Calculated properties

According to r2SCAN with HSE06 band edges, tungsten replacing antimony in LaSb3O9 (#63) (site 8f at 0 0.38 0.59) (remark: further charges may be stable) has a zero-phonon line energy E_ZPL for capture of a hole by the defect with charge 0 of 3.11 eV, a reorganization energy for hole capture by the q = 0 defect of 0.88 eV, an average vibrational quantum for hole capture by a center of charge 0 of 82 meV, a Huang–Rhys factor S (lower bound, hole capture, q = 0) of 10.8, a classical activation energy for non-radiative capture of a hole by the defect with charge 0 of 1.41 eV and an emission peak energy for radiative hole capture in charge state 0 of 2.23 eV. According to GGA-PBEsol, neutral platinum on the palladium site (site 2 of 7) in BiPd14Pt (#38) (32-atom cell, from the pure elements) has an E_form of -0.02 eV. At the SevenNet-l3i5 (machine-learned potential) level, PdMn5 (#189) shows a lowest zone-center optical phonon frequency (negative if imaginary) of 110.7 cm⁻¹. According to r²SCAN, the (0 0 1) surface of Zr2CN (#123) (ZrC-terminated, with ZrN beneath) has a work function φ of 3.25 eV. According to r²SCAN, the (1 0 0) surface of CrLa2N4 (#62) (La-terminated, with 2 N, N, Cr and LaN beneath, from the bulk band edges) has a surface electron affinity χ of 2.49 eV. According to r2SCAN+U, PuFr2O5 (#123) has an enthalpy of formation of -2.01 eV/atom. According to r2SCAN+rVV10, I4/mmm In(110) on I4/mcm Co2B(110), fit 3 has an interfacial work of separation of 3.12 J m⁻², a smallest cross-interface atomic separation of 2.61 angstrom and a ΔΦ (film relative to the substrate) of -0.642 eV. According to r2SCAN+rVV10, a film of Li2Se(111) [Fm-3m] on WSe2(0001) [P63/mmc] has an interfacial work of separation of 0.280 J m⁻², a smallest cross-interface atomic separation of 2.97 angstrom and an interface dipole of -0.0266 eV. At the r2SCAN+rVV10 level, CsAl3Te5 (P21/c) shows a calculated Kane parameter Ep for the transition across the lowest direct bandgap of 0.00 eV. At the r2SCAN+rVV10 level, Cd2HgTe3 (#36) shows a mean net atomic charge of Hg from Bader analysis of 0.19 e, a mean net atomic charge of Cd from Bader analysis of 0.60 e and a mean net atomic charge of Te from Bader analysis of -0.47 e. According to r²SCAN, the (10-14) surface of Ti2AlLiO6 (#146) has a specific surface energy of 1.25 J m⁻². At the SevenNet-l3i5 (machine-learned potential) level, Al3As2Se (#164) shows an enthalpy of formation of -0.34 eV/atom. According to r2SCAN with HSE06 band edges, iridium replacing gallium in monoclinic gallium oxide (site 4i at 0.34 0 0.19, in the growth that favours it most) (remark: further charges may be stable) has a defect formation energy ΔHD,q (q = +2, EF = EV) of -2.73 eV. At the r2SCAN+rVV10 level, Pt2InTe3 (P-3m1) shows a mean net atomic charge of Pt from Bader analysis of -0.59 e, a mean net atomic charge of In from Bader analysis of 0.70 e and a mean net atomic charge of Te from Bader analysis of 0.16 e. At the r²SCAN level, Sn2Hf3S8 (#12) shows a Pugh's ratio B/G of 1.49, a longitudinal speed of sound of 3.23 km/s, a transverse acoustic velocity of 1.92 km/s, an average sound speed v_avg of 2.12 km/s, a Debye temperature of 217 K and a lower limit of lattice thermal conductivity of 0.46 W/(m K). At the r2SCAN with spin-orbit coupling level, LiBa2Rh (R3m) shows a r2SCAN average energy separation of spin-split bands at the Fermi level of 26 meV. At the r²SCAN level, Hf3TaFe8 (R3m) shows a density of states at the Fermi level of 0.50 per eV per atom. According to GGA-PBEsol, AuRu4Tb (#216) (on the lattice of TbMn4Au) has a net spin moment of 0.90 Bohr magnetons per atom. At the HSE level, nickel replacing tungsten in ordered W0.5Mo0.5S2 (#38) shows a transition level ε(+1/0) measured from the VBM of 0.01 eV, a transition level ε(+1/0) measured down from the CBM of 1.52 eV, a transition level ε(0/-1) measured from the VBM of 0.57 eV, a transition level ε(0/-1) measured down from the CBM of 0.96 eV and a transition level ε(-1/-2) measured from the VBM of 1.11 eV. At the GGA-PBEsol level, NiIrSr (#74) shows an elastic-constant Debye temperature TD of 287.1 K. According to r2SCAN+rVV10, OsTl2KBr8 (#10) has an energy above the convex hull of 76 meV atom⁻¹, a cohesive energy Ec of 2.90 eV/atom, a density ρ of 5.40 g/cc and a formation energy with SOC of -0.704 eV/atom. According to r2SCAN+rVV10, PaYSe4 (#12) (at 300 K) has a frequency ω at which the normalized cumulative κL of 100 nm grains reaches 50% of 50 cm⁻¹ and a frequency ω at which the normalized cumulative κL of 100 nm grains reaches 90% of 109 cm⁻¹. At the r2SCAN+U level, orthorhombic NdCoO3 (Pnma) shows a total magnetic moment without the 4f contribution of 0.00 μB per formula unit. According to r2SCAN+U, La2FeCrO6 (P21/c) (at 300 K) has a cubic anharmonicity of the forces at classical thermal amplitudes as a percentage of the harmonic term of 14, a percent 4-phonon contribution to τ⁻¹ of heat-carrying phonons of 6 and a percent of lattice heat conduction due to interband phonon tunneling of 10.